Simulation summary

r²SCAN, with independent particles predicts that Ta6Nb4O7 in I4/mmm, #139 has an Im(ñ) of the film at 193 nm of 2.12, a 193 nm refractive index (RI) of the film of 1.73 and a film thickness required to reach an optical density of 3 at 193 nm of 51 nm.

r²SCAN, with independent particles gives Ca6In2O in Fm-3m, #225 an Im(ñ) of the film at 193 nm of 1.45 and a 193 nm refractive index (RI) of the film of 0.83.

r²SCAN, with independent particles gives PrRe4Si2 in Cmmm, #65 an Im(ñ) of the film at 193 nm of 2.58, a 193 nm refractive index (RI) of the film of 1.84 and a film thickness required to reach an optical density of 3 at 193 nm of 41 nm.

r²SCAN+U with the gap of HSE06, with independent particles predicts that SrNi4O8 in R-3m, #166 has an Im(ñ) of the film at 193 nm of 1.13 and a 193 nm refractive index (RI) of the film of 1.29.

r²SCAN with the gap of HSE06, with independent particles predicts that orthorhombic calcium metagermanate perovskite has an Im(ñ) of the film at 193 nm of 0.30 and a 193 nm refractive index (RI) of the film of 2.12.

r²SCAN with the gap of HSE06, with independent particles gives double perovskite Ba2SmSbO6 an Im(ñ) of the film at 193 nm of 0.05 and a 193 nm refractive index (RI) of the film of 2.63.

r²SCAN with the gap of HSE06, with independent particles gives α-strontium pyrovanadate in P-1, #2 an Im(ñ) of the film at 193 nm of 0.83 and a 193 nm refractive index (RI) of the film of 2.14.